Simulation summary

r2SCAN with HSE06 band edges run on K2GeF6 (space group P-3m1), O on F's site finished: emission width at 300 K (hole capture at charge -1) = 0.85 eV